| formula | space group | theory | result |
|---|---|---|---|
| Be₂GePbP₄ | I4̄ | HSE06 | cell volume V 303.4 Å³; number of atoms in the cell 16 |
| HfZrTi₆Si₈ | Cmmm | MACE-MPA-0 (machine-learned potential) | cell volume V 490.5 Å³; number of atoms in the cell 32 |
| Ni₃AuAg₂ | P3̄m1 | MACE-MPA-0 (machine-learned potential) | cell volume V 86.89 Å³; number of formula units Z 1 |
| monoclinic VO₂ | P2₁/c | r2SCAN | cell volume V (Z = 4) 116.8 Å³ |
| PtNi₆Au | P4/mmm | EAM (force field) | cell volume V (Z = 1) 95.17 Å³ |
| HfNb₂WC₄ | Cm | HSE06 | cell volume V 177.6 Å³; number of formula units Z 2; volume per atom 11.10 Å³ |
| InGaAs₂ | I4̄2d | r²SCAN+SOC | cell volume V 407.1 Å³; number of formula units Z 4 |
| marcasite-type RuAs₂ | - | PBEsol | cell volume V (6 atoms) 99.24 Å³; volume per atom 16.54 Å³ |
| Ga₃Se₂S | Cm | LDA | cell volume V (Z = 4) 547.1 Å³ |
| BaSrCd(CN)6 | P1 | r2SCAN | cell volume V 308.9 Å³; number of formula units Z 1; volume per atom 20.59 Å³ |
| ReFe₂Al₃ | P2/m | PBEsol | cell volume V (Z = 1) 74.82 Å³ |
| CuAsO4 | I41md | r2SCAN | cell volume V 229.0 Å³; number of atoms in the cell 24 |
| Hf3V2C3N2 | I4/mmm | HSE06 | cell volume V 216.8 Å³; number of atoms in the cell 20 |
| Ba₂HfS₂Se₂ | I4/mmm | PBEsol | cell volume V 389.1 Å³; number of formula units Z 2 |
| Sc₂Ti₃CN₄ | I4/mmm | r2SCAN | cell volume V 206.4 Å³; number of atoms in the cell 20; volume per atom 10.32 Å³ |
| Hg₂ZnSe₂Te | I4̄m2 | revPBE0 | cell volume V (Z = 2) 354.4 Å³ |